We ran DFT-r2SCAN on Mg(BF4)2 (C2/m) and found that its Fröhlich effective mass for holes is 9.7 m_e and its Fröhlich-model mass m* of conduction electrons is 0.63 m_e.